At the r2SCAN meta-GGA level, SrPd4Al8 (I4/mmm) shows a quadrupole coupling size (Pd) of 85.1 MHz and a highest NQR line (Pd) of 25.3 MHz. According to r2SCAN meta-GGA, Ce2Tc2Ge2C (C2/m) has a quadrupole coupling size (Ge) of 51.3 MHz, a highest NQR line (Ge) of 8.46 MHz, a field gradient Vzz (C) of -3.16 ×10²¹ V/m² and a field gradient's asymmetry (C) of 0.39. According to r2SCAN meta-GGA, HfRuRh2B (P4/mmm) has a quadrupole coupling size (B) of 0.155 MHz and a highest NQR line (B) of 0.077 MHz. At the r2SCAN meta-GGA level, cation-ordered rock-salt NbLi3O4 shows a quadrupole coupling size (Nb) of 16.3 MHz and a highest NQR line (Nb) of 2.71 MHz. According to r2SCAN meta-GGA, GaHfTe (P4/nmm) has a quadrupole coupling size (Hf) of 171 MHz, a highest NQR line (Hf) of 36.5 MHz, a field gradient Vzz (Te) of 7.47 ×10²¹ V/m² and a field gradient's asymmetry (Te) of 0.00. At the r2SCAN+rVV10 level, rhombohedral Ce3NaCs3Te8 (R-3m) shows a quadrupole coupling size (Na) of 0.434 MHz and a highest NQR line (Na) of 0.217 MHz. According to r2SCAN meta-GGA, tetragonal Sn4Au3CuBa2 (P-4m2) has a quadrupole coupling size (Cu) of 5.99 MHz and a highest NQR line (Cu) of 2.99 MHz. At the r2SCAN meta-GGA level, tetragonal AlNi7Ge2 (I4/mmm) shows a quadrupole coupling size (Ge) of 0.538 MHz and a highest NQR line (Ge) of 0.090 MHz. According to r2SCAN meta-GGA, Sc3RuPt2Ga3 (P-62m) has a quadrupole coupling size (Ru) of 114 MHz, a highest NQR line (Ru) of 34.3 MHz, a field gradient Vzz (Ga) of 5.01 ×10²¹ V/m², a field gradient's asymmetry (Ga) of 0.43, a quadrupole coupling size (Ga) of 20.7 MHz and a highest NQR line (Ga) of 10.7 MHz. At the r2SCAN meta-GGA level, hexagonal AlAuCuZr (P-6m2) shows a quadrupole coupling size (Al) of 9.24 MHz and a highest NQR line (Al) of 2.77 MHz. At the r2SCAN+rVV10 level, CsNaHgTe2 (I-4m2) shows a quadrupole coupling size (Na) of 0.636 MHz, a highest NQR line (Na) of 0.318 MHz, a field gradient Vzz (Te) of -38.3 ×10²¹ V/m² and a field gradient's asymmetry (Te) of 0.65. According to r2SCAN meta-GGA, KGeNbO5 (C2/c) has a quadrupole coupling size (Ge) of 8.55 MHz, a highest NQR line (Ge) of 1.35 MHz, a field gradient Vzz (Nb) of -10.9 ×10²¹ V/m², a field gradient's asymmetry (Nb) of 0.96, a quadrupole coupling size (Nb) of 84.2 MHz and a highest NQR line (Nb) of 12.9 MHz. According to r2SCAN meta-GGA, La3Ni2Ga3 (P-62m) has a quadrupole coupling size (Ni) of 30.2 MHz, a highest NQR line (Ni) of 15.1 MHz, a field gradient Vzz (Ga) of -5.51 ×10²¹ V/m², a field gradient's asymmetry (Ga) of 0.08, a quadrupole coupling size (Ga) of 22.8 MHz and a highest NQR line (Ga) of 11.4 MHz. According to r2SCAN meta-GGA, rhombohedral ZnLi2Cs2F6 (R-3m) has a quadrupole coupling size (Li) of 0.442 MHz, a highest NQR line (Li) of 0.221 MHz, a field gradient Vzz (Zn) of 0.012 ×10²¹ V/m², a quadrupole coupling size (Zn) of 0.035 MHz and a highest NQR line (Zn) of 0.010 MHz. At the r2SCAN meta-GGA level, tetragonal PtMn2Ge (P4/mmm) shows a quadrupole coupling size (Ge) of 30.5 MHz and a highest NQR line (Ge) of 5.08 MHz. According to r2SCAN meta-GGA, rhombohedral Co3CuS8 (R-3) has a quadrupole coupling size (Co) of 19.2 MHz and a highest NQR line (Co) of 3.69 MHz. At the r2SCAN meta-GGA level, Ti2Fe2Co2InGa (P-4m2) shows a quadrupole coupling size (Ga) of 2.71 MHz and a highest NQR line (Ga) of 1.36 MHz. At the r2SCAN meta-GGA level, monoclinic AlCs3Ge2O7 (C2/c) shows a quadrupole coupling size (Ge) of 42.8 MHz and a highest NQR line (Ge) of 6.96 MHz. At the r2SCAN meta-GGA level, Zn2TaN3 (Cmc21) shows a quadrupole coupling size (Ta) of 524 MHz and a highest NQR line (Ta) of 103 MHz. According to r2SCAN meta-GGA, rhombohedral V4Ca6BaO17 (R-3m) has a quadrupole coupling size (Ca) of 3.14 MHz and a highest NQR line (Ca) of 0.670 MHz. At the r2SCAN meta-GGA level, orthorhombic InZnAg2Ca (Imm2) shows a quadrupole coupling size (Zn) of 10.5 MHz, a highest NQR line (Zn) of 2.87 MHz, a field gradient Vzz (In) of 7.51 ×10²¹ V/m², a field gradient's asymmetry (In) of 0.65, a quadrupole coupling size (In) of 140 MHz and a highest NQR line (In) of 22.5 MHz. At the r2SCAN meta-GGA level, rhombohedral AlZn2Au4Sr (R-3m) shows a quadrupole coupling size (Zn) of 12.0 MHz, a highest NQR line (Zn) of 3.60 MHz, a field gradient Vzz (Al) of 0.85 ×10²¹ V/m², a field gradient's asymmetry (Al) of 0.00, a quadrupole coupling size (Al) of 3.01 MHz and a highest NQR line (Al) of 0.902 MHz. According to r2SCAN+rVV10, trigonal InCaTlCl6 (P-31c) has a quadrupole coupling size (Cl) of 20.6 MHz and a highest NQR line (Cl) of 10.7 MHz. At the r2SCAN meta-GGA level, monoclinic TiCoLiSe3 (P21/m) shows a quadrupole coupling size (Co) of 38.7 MHz, a highest NQR line (Co) of 8.26 MHz, a field gradient Vzz (Ti) of -2.58 ×10²¹ V/m², a field gradient's asymmetry (Ti) of 0.05, a quadrupole coupling size (Ti) of 15.4 MHz and a highest NQR line (Ti) of 3.30 MHz.